Simulation summary

Zr2MnIr3 (space group R-3m, #166), Va(Ir)[0] / DFT (r2SCAN) / change in net magnetic moment per vacancy: 0.00 μ_B